With r2SCAN meta-GGA, we obtain for interstitial bromine diffusion in AlN (wurtzite, singly negative) (remark: r2SCAN's barrier changed by +0.30 eV from the smaller supercell to the larger, so it may not be converged in the cell's size; this method missed its lab check) a diffusion barrier in the (0 0 1) plane of 1.24 eV.

Calculations on Y11Ge10 in I4/mmm with r2SCAN meta-GGA yield a volume of 23.4 Å³ per atom.

With r2SCAN, of the electrons alone, at long wavelengths, we obtain for GeSiAs2 in P2/m a linear birefringence of 0.383 and a refractive index of 2.638.

Calculations on MgIn2N2 in R-3m with r2SCAN+rVV10 yield an elastic shear modulus of 65 GPa and a modulus of elasticity of 164 GPa.